triclinic Tl$_{4}$GeSiSe$_{6}$ (No. 1) | r2SCAN+SOC | valence-band spin-splitting energy 5 meV | spin splitting of the conduction band 33 meV
orthorhombic GaSnON (No. 29) | r2SCAN+SOC | valence-band spin-splitting energy 0.00 meV | spin splitting of the conduction band 0.00 meV | CB spin-splitting coefficient α 0.15 eV Å
orthorhombic KMoO$_{2}$F$_{3}$ (No. 74) | r2SCAN+SOC | valence-band spin-splitting energy 0.00 meV | valence-band spin-splitting strength α$_{v}$ 0.00 eV Å | spin splitting of the conduction band 0.00 meV | CB spin-splitting coefficient α 0.00 eV Å
monoclinic (C$_{3}$H$_{5}$ON$_{2}$)(NO$_{3}$) (No. 9) | r2SCAN+SOC | valence-band spin-splitting energy 2 meV | spin splitting of the conduction band 0.00 meV